Simulation summary

NaAuBaTeSe (space group P2); DFT-PBEsol; unit cell volume (Z = 2): 317.3 Å³; volume per atom: 31.73 Å³
Ti2CuBe3 (space group R-3m); DFT-r2SCAN; unit cell volume (hexagonal axes, Z = 3): 209.0 Å³
LuNiO3 (space group R3); r²SCAN+U; unit cell volume (hexagonal axes, 30 atoms): 316.5 Å³; volume per atom: 10.55 Å³
MnFe3Pt (space group Fmm2); SevenNet-l3i5 (machine-learned potential); unit cell volume: 248.9 Å³; number of formula units Z: 4; volume per atom: 12.44 Å³